r²SCAN+DMFT at 600 K with a fixed double counting predicts that Ti$_{4}$Ni$_{2}$C (titanium nickel carbide) [Fd$\bar{3}$m] has a magnetic-ion contribution to the states at the poorer edge of the DMFT gap (0 if there is no gap or a wide band sets it) of 0.00 % and an electronic heat capacity coefficient by DMFT of 19.04 mJ/(mol K²).

r2SCAN meta-GGA predicts that Mg$_{2}$Ni$_{21}$B$_{6}$ (magnesium nickel boride) [Fm$\bar{3}$m] has an energy above the convex hull of 0.0 meV atom⁻¹, a cohesive energy E$_{c}$ of 5.04 eV per atom, a DOS at the Fermi level of 0.58 per eV per atom, a band value of the electronic specific heat coefficient of 39.7 mJ/(mol K²) and a mass per unit volume of 7.90 g cm⁻³.

r²SCAN+rVV10 gives Ba$_{7}$Se$_{5}$S [Cmcm] an energy above the convex hull of 83 meV atom⁻¹, a cohesive energy E$_{c}$ of 4.61 eV per atom, a DOS at the Fermi level of 0.28 per eV per atom, a band value of the electronic specific heat coefficient of 8.6 mJ/(mol K²) and a mass per unit volume of 4.82 g cm⁻³.

r2SCAN meta-GGA gives the Ag-Au-In compound AgAu$_{15}$In$_{4}$ [P4/mmm] an energy above the convex hull of 20 meV atom⁻¹, a cohesive energy E$_{c}$ of 3.30 eV per atom, a DOS at the Fermi level of 0.32 per eV per atom, a band value of the electronic specific heat coefficient of 15.2 mJ/(mol K²), a mass per unit volume of 16.06 g cm⁻³ and a formation energy with SOC of -0.105 eV per atom.